[rigid-ion Morse (force field)] α-quartz germania (P3₂21): unit-cell volume (9 atoms) = 149.6 Å³, volume per atom = 16.62 Å³
[LDA] BaSrHf₂O₆ (P4/mmm): unit cell volume = 136.5 Å³, number of formula units Z = 1
[MACE-MPA-0 (machine-learned potential)] Co₃Pd₃Sn₂ (R3m): unit-cell volume (hexagonal axes, Z = 3) = 360.7 Å³
[PBE] V7Ru6C8 (P6/m): volume of the conventional unit cell (Z = 1) = 211.3 Å³
[HSE06] NaCuO (Cmme): volume of the conventional unit cell (12 atoms) = 165.8 Å³
[PBEsol] IrRu₃O₈ (Cmmm): cell volume V = 250.7 Å³, number of formula units Z = 2
[r2SCAN] Ba4H4At3Cl (I4mm): unit cell volume (Z = 2) = 719.2 Å³, volume per atom = 29.97 Å³
[r²SCAN+D3(BJ)] Sc₂SiGeTe₆ (R3): cell volume (hexagonal axes) = 921.1 Å³, number of formula units Z = 3
[PBEsol] InAlGa2Sb4 (I-4): volume of the unit cell (16 atoms) = 481.5 Å³, volume per atom = 30.09 Å³
[r²SCAN+rVV10] Hg₂CdSe₂S (Cmc2₁): conventional cell volume (24 atoms) = 663.1 Å³
[PET-OMat-S (machine-learned potential)] CoPt₃Ni₂Si₃ (Imm2): unit cell volume = 245.3 Å³, number of atoms in the cell = 18
[r2SCAN] Na₂LiNbO₄ (P2/c): unit-cell volume (16 atoms) = 176.0 Å³